Formula	Symmetry	Theory	Result
C19H12Cl2N2O4	P-1	r2SCAN+rVV10	shortest H–O bond length 1.03 angstrom; shortest C–H bond length 1.08 angstrom; shortest O–N bond length 1.23 angstrom; shortest C–N bond length 1.29 angstrom; shortest C–O bond length 1.32 angstrom; nearest-neighbour spacing d(C–C) 1.38 angstrom
KTc(PO4)2	R-3	r2SCAN	shortest P–O bond length 1.48 angstrom; shortest Tc–O bond length 1.94 angstrom; shortest K–O bond length 2.94 angstrom
Ag6AmF12	P-1	r2SCAN	shortest Ag–F bond length 2.11 angstrom; shortest Am–F bond length 2.11 angstrom
Y5Ga2As	I4/mcm	r2SCAN	shortest Y–Ga bond length 2.90 angstrom; shortest Y–As bond length 3.13 angstrom
CaLa2Cu2Al7	R-3m	r2SCAN	shortest Cu–Al bond length 2.52 angstrom; nearest-neighbour spacing d(Al–Al) 2.77 angstrom; shortest Ca–Cu bond length 3.24 angstrom; shortest La–Al bond length 3.30 angstrom
BaIr4Si4	I4/m	r2SCAN	shortest Ir–Si bond length 2.34 angstrom; shortest Ba–Si bond length 3.51 angstrom
K4AcNp3O12	C2/m	r2SCAN+U	shortest Np–O bond length 1.94 angstrom; shortest Ac–O bond length 2.41 angstrom; shortest K–O bond length 2.83 angstrom
Cu6ZnO8	Fm-3m	r2SCAN	shortest Cu–O bond length 1.88 angstrom; shortest Zn–O bond length 2.21 angstrom
moctezumite (PbUTe2O8)	-	r2SCAN+rVV10	shortest U–O bond length 1.84 angstrom; shortest Te–O bond length 1.87 angstrom; shortest Pb–O bond length 2.31 angstrom
CrMoS4	P-6m2	r2SCAN+rVV10	shortest Cr–S bond length 2.32 angstrom; shortest Mo–S bond length 2.40 angstrom
Rb3K2InBr6	C2/m	r2SCAN+rVV10	shortest K–Br bond length 3.28 angstrom; shortest In–Br bond length 3.31 angstrom; shortest Rb–Br bond length 3.39 angstrom
VAuAl	P4/nmm	r2SCAN	nearest-neighbour spacing d(V–V) 2.53 angstrom; shortest Au–Al bond length 2.64 angstrom
Ca2Ir2InGa3	Cm	r2SCAN	shortest Ir–Ga bond length 2.54 angstrom; shortest Ir–In bond length 2.72 angstrom; shortest Ca–Ir bond length 2.88 angstrom
C6H4BClFIO2	P-1	r2SCAN+rVV10	shortest H–O bond length 0.97 angstrom; shortest C–H bond length 1.08 angstrom; shortest C–F bond length 1.34 angstrom; shortest B–O bond length 1.35 angstrom; nearest-neighbour spacing d(C–C) 1.38 angstrom; shortest O–I bond length 2.08 angstrom
C8H6BrIN2O3	P-1	r2SCAN+rVV10	shortest C–I bond length 2.09 angstrom
Ir3Sn4	R-3m	r2SCAN	shortest Ir–Sn bond length 2.64 angstrom
Ba2Zn3Ga4Sn	P-4m2	r2SCAN	shortest Zn–Ga bond length 2.61 angstrom; shortest Ga–Sn bond length 2.78 angstrom; shortest Ba–Ga bond length 3.44 angstrom
Co4CuAl12	C2/m	r2SCAN	shortest Co–Al bond length 2.26 angstrom; shortest Cu–Al bond length 2.38 angstrom
BaCu2F8	I-4	r2SCAN	shortest Cu–F bond length 1.73 angstrom; shortest Ba–F bond length 2.59 angstrom
La5RuSn3	P63/mcm	r2SCAN	shortest La–Ru bond length 2.86 angstrom; shortest La–Sn bond length 3.42 angstrom
LaSc2MgCu4	R-3m	r2SCAN	shortest Mg–Cu bond length 2.51 angstrom; shortest Sc–Cu bond length 2.69 angstrom; shortest La–Cu bond length 3.07 angstrom
La4AgGa2	R-3m	r2SCAN	shortest La–Ga bond length 3.14 angstrom; shortest La–Ag bond length 3.27 angstrom
Tl6OsF12	P-1	r2SCAN	shortest Os–F bond length 1.89 angstrom; shortest Tl–F bond length 2.13 angstrom
hexagonal Laves phase MgIr2	-	r2SCAN	nearest-neighbour spacing d(Ir–Ir) 2.50 angstrom; shortest Mg–Ir bond length 2.99 angstrom